formula & symmetry & theory & Heyd–Scuseria–Ernzerhof (HSE06) bulk modulus B [GPa] & shear modulus calculated with the HSE06 hybrid functional [GPa] & E (HSE06) [GPa] \\
\hline
S$_{4}$Sc$_{2}$Zn & Fd$\bar{3}$m & HSE06 & 81 & 36 & 95 \\